Simulation summary

Calculations on BiAlAsO6 in P-31c with HSE06 + spin-orbit coupling yield a σ/τ at zero doping and T = 300 K of 120 ×10¹⁸ per Ω m s, a σ/τ at zero doping and T = 600 K of 150 ×10¹⁸ per Ω m s and a σ/τ at zero doping and T = 900 K of 160 ×10¹⁸ per Ω m s.